Calculated properties

r²SCAN run on RbLiFeSe₂ (I4̄m2) finished: average volume per atom = 25 Å³ per atom
r2SCAN+U run on Cs₃Pu₂Cl₈ (P1̄) finished: average volume per atom = 39 Å³ per atom
HSE06 run on NaLi2Ba4AgB4S12 (Pc) finished: average volume per atom = 24 Å³ per atom
LDA run on IrSiGe (Pmn21) finished: average volume per atom = 16 Å³ per atom
r2SCAN+D3(BJ) run on Zn₅Cu₄ (I4/mmm), at 4 GPa finished: average volume per atom = 12 Å³ per atom
r2SCAN+rVV10 run on AlH₂SICl₂ (P2₁) finished: average volume per atom = 24 Å³ per atom
r²SCAN run on Mg₃Ir₃CuGa₂ (P6̄2m) finished: average volume per atom = 14 Å³ per atom
r²SCAN run on MgTiTe2 (P63/mmc) finished: average volume per atom = 24 Å³ per atom
r²SCAN run on Ti4IrAg (P4/mmm) finished: average volume per atom = 16 Å³ per atom
r²SCAN run on La₂TaO₄Cl₃ (Pmmn) finished: average volume per atom = 19 Å³ per atom
r2SCAN+rVV10 run on In₁₀SnS₁₄ (Pm) finished: average volume per atom = 23 Å³ per atom
r²SCAN run on HoPdBi (F4̄3m) finished: average volume per atom = 25 Å³ per atom